First-principles data

formula & space group & functional & E$_{coh}$ (DMC) [eV/atom] \\
\hline
Sr2(CN2)F2 & P-3m1 & diffusion Monte Carlo on cohesion (with LDA's fixed nodes) & 5.56 \\